First-principles data

Q: What does DFT (r2SCAN) give for Ag$_{3}$Y$_{2}$ in Fdd2?
A: The reflectivity at 450 nm is 57 %, the reflectivity at 550 nm is 67 %, the reflectivity at 633 nm is 71 % and the reflectivity at 650 nm is 71 %.

Q: What does DFT (r2SCAN) give for NiGdGe$_{3}$ in Cmmm?
A: The enthalpy of formation is -0.60 eV/atom.

Task: estimate the r2SCAN+rVV10 result for tetragonal Cu$_{2}$CdGeTe$_{4}$ (110)/tetragonal Pb$_{2}$ZrTiO$_{6}$ (100) [perovskite (110)].
Answer: shortest film–substrate distance 1.88 Å

Task: estimate the DFT (r2SCAN) result for Mg2IrAg in Fm-3m.
Answer: D(E$_{F}$) with spin-orbit interaction 0.34 per eV per atom

Task: estimate the hybrid DFT (HSE06) result for a Ti atom occupying a Nb lattice site in NbTa$_{3}$Li$_{4}$O$_{12}$ in R3.
Answer: (3+/2+) charge transition level above the VBM 1.27 eV and (3+/2+) charge transition level below the CBM 3.91 eV

Q: What does DFT-PBEsol give for the (10-10) surface of Zr6GaBi2 in P-62m (13.3 Å film)?
A: The calculated bandgap is 0.00 eV.

Task: estimate the r2SCAN with spin–orbit coupling result for n-type carriers in CuNaO in I4/mmm.
Answer: Seebeck coefficient S at T = 300 K and doping concentration 1e+18 cm⁻³ -518 μV/K, Seebeck coefficient S at T = 300 K and doping concentration 1e+19 cm⁻³ -326 μV/K, Seebeck coefficient S at T = 300 K and doping concentration 1e+20 cm⁻³ -169 μV/K and Seebeck coefficient S at T = 300 K and doping concentration 1e+21 cm⁻³ -53 μV/K

Q: What does DFT (r2SCAN) give for Sr6NiAg in P-31c?
A: The ρλ figure of merit along the worst transport axis is 56.7 ×10⁻¹⁶ Ω m² and the spin polarization P of the electric current is -26 %.

Q: What does r2SCAN+rVV10 give for aluminum oxybromide in Pca2$_{1}$?
A: The E$_{hull}$ is 30 meV atom⁻¹, the cohesive energy (E$_{coh}$) is 5.09 eV/atom and the mass per unit volume is 3.42 g cm⁻³.

Q: What does DFT-PBEsol give for Ni$_{5}$Sc in F$\bar{4}$3m (-0.8% (111) biaxial strain)?
A: The lowest zone-center optical phonon frequency (negative if imaginary) is 97.37 cm^-1.

Task: estimate the hybrid DFT (HSE06) result for GaIn$_{2}$P$_{2}$As in Cm.
Answer: enthalpy of formation -0.37 eV/atom

Task: estimate the r2SCAN+rVV10 result for OsSbS in Pbca.
Answer: signed distance to the hull of all other phases (positive above) 11 meV atom⁻¹

Task: estimate the DFT (r2SCAN) result for Cd$_{2}$HgS$_{3}$ in Cmc2$_{1}$.
Answer: NLO coefficient d$_{powder}$ 15.2 pm/V, maximum second-order NLO coefficient d for co-polarized fundamental and SH waves 26.7 pm/V and Miller's delta 0.101 pm/V

Q: What does PBEsol+D3(BJ) give for a neutral F vacancy defect in KBPO$_{4}$F in Cc (cell size N$_{atoms}$ = 48)?
A: The total spin magnetic moment of the cell is 1 μB and the largest local magnetic moment (spin contribution) is 0.655 μB.

Task: estimate the DFT (r2SCAN) result for indium tantalate in C2/m.
Answer: 44 component of the elastic stiffness tensor in Voigt notation 26.8 GPa, 55 component of the elastic stiffness tensor in Voigt notation 33.3 GPa, 66 component of the elastic stiffness tensor in Voigt notation 46.4 GPa, 15 component of the elastic stiffness tensor in Voigt notation -1.7 GPa, 25 component of the elastic stiffness tensor in Voigt notation -1.8 GPa and 35 component of the elastic stiffness tensor in Voigt notation 10.5 GPa

Q: What does r2SCAN with HSE06 band edges give for an In-on-Y antisite defect in InMgYS$_{4}$ in Imma (in the growth regime where the defect forms most readily)?
A: The defect formation energy at the valence band maximum (q = +3) is -0.04 eV, the defect formation energy at the valence band maximum (q = +2) is 0.76 eV, the defect formation energy at the valence band maximum (q = +1) is -0.12 eV and the defect formation energy at the valence band maximum (q = 0) is -0.03 eV.